Computed values

C14 Cr$_2$Ti (P6$_3$/mmc) was studied in HSE06, where its unit cell volume equals 155.7 Å³ and its number of atoms in the cell equals 12.
As$_3$C$_3$Nb$_2$Ta$_4$ (C2/c) was studied in r2SCAN, where its unit cell volume equals 685.0 Å³ and its number of formula units Z equals 4.
PtZn3 (I4/mmm) was studied in PBEsol, where its unit cell volume (8 atoms) equals 110.0 Å³.
Within PBEsol, C$_5$Hf$_8$ (R$\bar{3}$m) is found to have a unit cell volume (hexagonal axes) of 582.4 Å³ and a number of atoms in the cell of 39.